DFT (r2SCAN) run on VNiPt₂ intermetallic in I4/mmm finished: magnetic moment = 0.00 μB per formula unit
DFT (r2SCAN) run on TbN in Fm-3m (remark: 4f moments left out) finished: magnetic moment per formula unit = 0.00 μB
DFT (r2SCAN) run on CuCo2Ni in I-4m2 (remark: another spin order may be lower) finished: net magnetic moment = 4.44 μB per formula unit
hybrid DFT (HSE06) run on iron rhodium silicide Fe₂Rh₅Si in Pbam finished: net magnetic moment = 10.48 μB/formula unit
TPSS run on Zr2VRu3Si3 in Amm2 (remark: another spin order may be lower) finished: total magnetic moment = 1.45 μB/formula unit
BEEF-vdW run on Ti₂NbCo₃ intermetallic in Amm2 (remark: another spin order may be lower) finished: total magnetic moment per formula unit = 2.99 μB
r2SCAN+rVV10 run on TlHgF2 in P4/nmm finished: total magnetic moment = 0.00 μB/formula unit
DFT (r2SCAN) run on LuAsO4 in I41/amd finished: magnetic moment = 0.00 μB per formula unit
DFT (r2SCAN) run on SrCaSn intermetallic in Pnma finished: magnetic moment = 0.00 μB per formula unit
PBEsol+SOC run on CoMn intermetallic in P3m1 (remark: another spin order may be lower) finished: total magnetic moment = 1.12 μB per formula unit
optPBE-vdW run on RuCo₂PdNi₄ intermetallic in P4̄m2 (remark: another spin order may be lower) finished: total magnetic moment = 4.84 μB per formula unit
AM05 run on strontium hafnium iron oxide Sr₂HfFeO₆ in Fm3̄m (remark: other calculations of this phase find no net moment) finished: net magnetic moment = 2.0 μB per formula unit
r2SCAN+rVV10 run on BiSeBr in Pnma finished: magnetic moment per formula unit = 0.00 μB
hybrid DFT (HSE06) run on LaSb₃S₆ in P2₁/m finished: total spin moment = 0.00 μB per formula unit
DFT (r2SCAN) run on Sc₅AsS₆ in P1 finished: total magnetic moment = 0.00 μB per formula unit
r2SCAN+D4 run on Zr4N3Cl2 in P-3m1 finished: magnetic moment = 0.00 μB/formula unit
r2SCAN+D4 run on copper zirconium chloride Cu₂ZrCl₆ in C2 finished: magnetic moment per formula unit = 0.00 μB
DFT (r2SCAN) run on barium titanium arsenide BaTiAs₂ in P4/nmm finished: total spin moment = 0.00 μB/formula unit
r2SCAN+rVV10 run on B1 CaTe finished: magnetic moment = 0.00 μB/formula unit
r2SCAN+rVV10 run on Sc2OsSn in Fm-3m finished: total magnetic moment = 0.00 μB/formula unit
DFT (r2SCAN) run on In5P3Te3 in Pc finished: magnetic moment per formula unit = 0.00 μB
WC run on CoCu3 in Cmme (remark: another spin order may be lower) finished: net magnetic moment = 1.66 μB/formula unit
r2SCAN+U run on sodium manganese chloride NaMnCl₃ in P6̄c2 finished: net magnetic moment = 0.00 μB per formula unit
PBE+U run on strontium manganese indium fluoride SrMnInF₇ in C2/c finished: net magnetic moment = 0.00 μB/formula unit